DFT results

Calculations on Ag2SiTe3 (P2_1/c) with r2SCAN+rVV10 yield a mean Bader basin volume V_Bader of Ag of 22.2 Å3, a mean Bader basin volume V_Bader of Si of 16.5 Å3 and a mean Bader basin volume V_Bader of Te of 37.1 Å3. Calculations on Zr5NbRh4 (P4/mmm) with r2SCAN meta-GGA yield a mean Bader basin volume V_Bader of Zr of 14.3 Å3, a mean Bader basin volume V_Bader of Nb of 21.9 Å3 and a mean Bader basin volume V_Bader of Rh of 22.0 Å3.